Simulation summary

| Crystal | Symmetry | Functional | Result |
|---|---|---|---|
| Ba5C2CuO2 | Pm | r2SCAN meta-GGA | unit cell volume (60 atoms) 1729 Å³ |
| Hf2LuN2 | R-3m | r2SCAN meta-GGA | volume of the unit cell (hexagonal axes, 15 atoms) 218.2 Å³ |
| AcF3 | P63/mmc | r2SCAN meta-GGA | volume of the conventional unit cell (Z = 2) 121.2 Å³ |
| GeMgO4Zn | Imma | rigid-ion Morse (force field) | unit cell volume (28 atoms) 285.7 Å³ |
| AlO6Sr2V | Fm-3m | DFT (PBEsol) | cell volume 433.5 Å³; number of formula units Z 4 |
| BaO4Te | P21/c | HSE06 hybrid DFT | unit cell volume (Z = 4) 411.5 Å³ |
| Lu2N3OTa | Immm | r2SCAN meta-GGA | cell volume V 184.1 Å³; number of formula units Z 2 |
| YClBr2 | C2/m | PET-OMat-S+D3(BJ) (machine-learned potential) | unit cell volume 533.7 Å³; number of atoms in the cell 16 |
| In2O3 | Fdd2 | DFT (PBEsol) | conventional cell volume (Z = 8) 490.1 Å³ |
| Ca3O3S4Ta2 | P63 | DFT (PBEsol) | volume of the conventional unit cell (24 atoms) 434.5 Å³ |
| BaBiO6ScSr | R3 | DFT (PBEsol) | volume of the unit cell (hexagonal axes) 425.8 Å³; number of atoms in the cell 30 |
| Hg2CdTe3 | Imm2 | r2SCAN+rVV10 | unit cell volume 416.3 Å³; number of atoms in the cell 12; volume per atom 34.69 Å³ |
| Al8CoCu4NiPt2 | Fmm2 | MACE-MPA-0 (machine-learned potential) | unit cell volume 846.0 Å³; number of formula units Z 4 |
| MnP-type WP | Pnma | r2SCAN meta-GGA | unit-cell volume (8 atoms) 116.2 Å³ |
| Ni3Pd3Sn2 | Pmm2 | DFT (PBEsol) | unit-cell volume (Z = 1) 113.6 Å³ |
| As2Ba3Mn2Te2 | Pnma | r2SCAN+rVV10 | cell volume V (36 atoms) 1130 Å³ |